{"formula": "tugtupite (Na4BeAlSi4O12Cl)", "case": "V_Si (q = 0), 46-atom supercell", "xc": "HLE17", "remark": "doubtful", "total spin magnetic moment of the cell [Bohr magnetons]": 0.000, "maximum local spin moment [Bohr magnetons]": 0.770}